Simulation summary

When K2S3 (Cmc21) is calculated with HSE, the calculated band gap is 2.36 eV.